DFT results

Na2BiIO6 (P21/c)
functional: r²SCAN
distance to the convex hull: 0.0 meV per atom
crystal binding energy relative to isolated atoms: 3.41 eV atom⁻¹
density: 6.07 g cm⁻³
formation energy per atom including spin-orbit coupling: -1.073 eV atom⁻¹

tetragonal RbTl$_2$Cu$_2$F$_7$ (I4/mmm)
functional: r2SCAN+U
distance to the convex hull: 19 meV per atom
density: 6.68 g cm⁻³
formation energy per atom including spin-orbit coupling: -2.080 eV atom⁻¹

orthorhombic K$_2$ZnSiO$_4$ (Pca2$_1$)
functional: r²SCAN
distance to the convex hull: 0.0 meV per atom
crystal binding energy relative to isolated atoms: 4.74 eV atom⁻¹
density: 3.41 g cm⁻³

triclinic Rb$_2$Zn(H$_2$P$_2$O$_7$)$_2$·2H$_2$O (P$\bar{1}$)
functional: r²SCAN
distance to the convex hull: 0.0 meV per atom
crystal binding energy relative to isolated atoms: 4.48 eV atom⁻¹
density: 2.81 g cm⁻³

monoclinic Na$_2$Ba$_3$Cr$_4$F$_{20}$ (P2$_1$/c)
functional: r2SCAN+U
distance to the convex hull: 0.0 meV per atom
density: 4.27 g cm⁻³

triclinic Eu$_3$NbO$_7$ (P$\bar{1}$)
functional: r²SCAN
distance to the convex hull: 0.0 meV per atom
crystal binding energy relative to isolated atoms: 6.16 eV atom⁻¹
density: 7.20 g cm⁻³

orthorhombic ordered Cs$_{0.5}$K$_{0.5}$Li$_2$Sb (Pmm2)
functional: r2SCAN+rVV10
distance to the convex hull: 12 meV per atom
crystal binding energy relative to isolated atoms: 2.40 eV atom⁻¹
density: 3.11 g cm⁻³
formation energy per atom including spin-orbit coupling: -0.683 eV atom⁻¹

NaSrNpBr6 (P-31c)
functional: r2SCAN+rVV10
distance to the convex hull: 58 meV per atom
crystal binding energy relative to isolated atoms: 3.89 eV atom⁻¹
density: 4.45 g cm⁻³
formation energy per atom including spin-orbit coupling: -1.988 eV atom⁻¹

trigonal Na$_6$Mn$_3$Br$_{14}$ (P3)
functional: r2SCAN+U+rVV10
distance to the convex hull: 75 meV per atom
density: 3.49 g cm⁻³

orthorhombic YVPt$_2$Sn$_2$ (Pmn2$_1$)
functional: r²SCAN
distance to the convex hull: 37 meV per atom
crystal binding energy relative to isolated atoms: 5.25 eV atom⁻¹
density: 9.98 g cm⁻³
formation energy per atom including spin-orbit coupling: -0.797 eV atom⁻¹

CuPt-type In$_{0.5}$Ga$_{0.5}$As
functional: r2SCAN+rVV10
distance to the convex hull: 34 meV per atom
crystal binding energy relative to isolated atoms: 3.32 eV atom⁻¹
density: 5.49 g cm⁻³

C6H11N3O6 (P-1)
functional: r2SCAN+rVV10
distance to the convex hull: 327 meV per atom
crystal binding energy relative to isolated atoms: 4.42 eV atom⁻¹
density: 1.63 g cm⁻³

monoclinic rubidium dihydrogen phosphate (P2$_1$/c)
functional: r²SCAN
distance to the convex hull: 9 meV per atom
crystal binding energy relative to isolated atoms: 4.47 eV atom⁻¹
density: 2.85 g cm⁻³
expt.: RbH2PO4 (H2_2, I-42d): density 2.869 g/cm³

monoclinic PtSnO$_4$ (C2/m)
functional: r2SCAN+rVV10
distance to the convex hull: 132 meV per atom
crystal binding energy relative to isolated atoms: 4.68 eV atom⁻¹
density: 8.70 g cm⁻³
formation energy per atom including spin-orbit coupling: -1.190 eV atom⁻¹

monoclinic LiAuP$_2$ (Cc)
functional: r²SCAN
distance to the convex hull: 6 meV per atom
crystal binding energy relative to isolated atoms: 3.35 eV atom⁻¹
density: 6.16 g cm⁻³
formation energy per atom including spin-orbit coupling: -0.411 eV atom⁻¹

Ba4UPu3O12 (P-1)
functional: r2SCAN+U
distance to the convex hull: 17 meV per atom
density: 8.32 g cm⁻³